We ran r²SCAN on TlVTeO₆ (P312) and found that its volume of the unit cell (Z = 1) is 139.1 Å³ and its volume per atom is 15.46 Å³.

We ran rMS-RPBEl on ordered LiGa₀.₅Al₀.₅Se₂ (I4̄2m) and found that its volume of the conventional unit cell is 382.2 Å³ and its number of atoms in the cell is 16.

When SrIr₄Ga₆ (P6̄m2) is calculated with r²SCAN, the unit-cell volume (11 atoms) is 185.1 Å³.

When Ti₂RhAl (P4/mmm) is calculated with MACE-MPA-0 (machine-learned potential) (remark: doubtful: it relaxed to a cell whose proportions differ from the given one's by over 8%), the cell volume V (Z = 1) is 61.19 Å³ and the volume per atom is 15.30 Å³.

When LaRu₂GeSi (I4mm) is calculated with r²SCAN, the volume of the unit cell (10 atoms) is 183.2 Å³.

We ran GGA-PBEsol on MgY3C (Pm-3m) and found that its volume of the unit cell (5 atoms) is 119.8 Å³.

When ordered Zr₀.₅Ti₀.₅Cu (P4mm) is calculated with GGA-PBEsol, the unit cell volume is 185.0 Å³ and the number of atoms in the cell is 12.

When Ti₂Co₂NiAl (P2/m) is calculated with SG4, the unit cell volume (Z = 1) is 74.59 Å³ and the volume per atom is 12.43 Å³.